DFT results

We ran DFT-r2SCAN on orthorhombic Au3AgSi [Amm2, orthorhombic] and found that its energy above the convex hull is 110 meV per atom, its E_coh per atom is 3.50 eV per atom, its N(E_F) is 0.29 per eV per atom, its γ_band is 3.45 mJ/(mol K²), its theoretical density is 12.99 g/cm3 and its SOC-corrected formation energy is 0.057 eV per atom.
When tetragonal AgPdCaGe2 [I-4m2, tetragonal] is calculated with DFT-r2SCAN, the energy above the convex hull is 44 meV per atom, the E_coh per atom is 3.86 eV per atom, the N(E_F) is 0.42 per eV per atom, the γ_band is 5.00 mJ/(mol K²) and the theoretical density is 6.81 g/cm3.
When orthorhombic Rh2RuSc3Ge3 [Amm2, orthorhombic] is calculated with DFT-r2SCAN, the energy above the convex hull is 3 meV per atom, the E_coh per atom is 5.53 eV per atom, the N(E_F) is 0.36 per eV per atom, the γ_band is 7.74 mJ/(mol K²) and the theoretical density is 7.45 g/cm3.
We ran DFT-r2SCAN on tetragonal Pt6RhFe [P4/mmm, tetragonal] and found that its energy above the convex hull is 32 meV per atom, its E_coh per atom is 5.67 eV per atom, its N(E_F) is 0.99 per eV per atom, its γ_band is 18.72 mJ/(mol K²), its theoretical density is 18.59 g/cm3 and its SOC-corrected formation energy is -0.137 eV per atom.
When tetragonal Ir4NbLa2Ge3 [P-4m2, tetragonal] is calculated with DFT-r2SCAN, the energy above the convex hull is 15 meV per atom, the E_coh per atom is 6.29 eV per atom, the N(E_F) is 0.73 per eV per atom, the γ_band is 17.2 mJ/(mol K²), the theoretical density is 11.83 g/cm3 and the SOC-corrected formation energy is -0.839 eV per atom.
We ran DFT-r2SCAN on tetragonal ZnRhMg6 [I4/mmm, tetragonal] and found that its energy above the convex hull is 56 meV per atom, its E_coh per atom is 2.33 eV per atom, its N(E_F) is 0.30 per eV per atom, its γ_band is 5.60 mJ/(mol K²) and its theoretical density is 3.47 g/cm3.
We ran DFT-r2SCAN on monoclinic ZnCuLa [C2/m, monoclinic] and found that its energy above the convex hull is 12 meV per atom, its E_coh per atom is 3.38 eV per atom, its N(E_F) is 0.54 per eV per atom, its γ_band is 3.78 mJ/(mol K²) and its theoretical density is 7.13 g/cm3.
We ran DFT-r2SCAN on hexagonal Ta4C2SbP [P-6m2, hexagonal] and found that its energy above the convex hull is 105 meV per atom, its E_coh per atom is 7.22 eV per atom, its N(E_F) is 0.42 per eV per atom, its γ_band is 7.84 mJ/(mol K²), its theoretical density is 12.81 g/cm3 and its SOC-corrected formation energy is -0.592 eV per atom.
When orthorhombic SnAg2Sc [Pmmn, orthorhombic] is calculated with DFT-r2SCAN, the energy above the convex hull is 84 meV per atom, the E_coh per atom is 3.55 eV per atom, the N(E_F) is 0.39 per eV per atom, the γ_band is 3.64 mJ/(mol K²), the theoretical density is 7.82 g/cm3 and the SOC-corrected formation energy is -0.291 eV per atom.
We ran DFT-r2SCAN on Y3Zn7Ga4 [C2/m] and found that its energy above the convex hull is 18 meV per atom, its E_coh per atom is 2.92 eV per atom, its N(E_F) is 0.25 per eV per atom, its γ_band is 8.4 mJ/(mol K²) and its theoretical density is 6.72 g/cm3.
We ran DFT-r2SCAN on Zr2BSe [R-3m] and found that its energy above the convex hull is 44 meV per atom, its E_coh per atom is 6.23 eV per atom, its N(E_F) is 0.32 per eV per atom, its γ_band is 3.04 mJ/(mol K²) and its theoretical density is 6.41 g/cm3.
When orthorhombic In9Zn4La11 [Cmmm, orthorhombic] is calculated with DFT-r2SCAN, the energy above the convex hull is 33 meV per atom, the E_coh per atom is 3.51 eV per atom, the N(E_F) is 0.58 per eV per atom, the γ_band is 32.9 mJ/(mol K²) and the theoretical density is 6.84 g/cm3.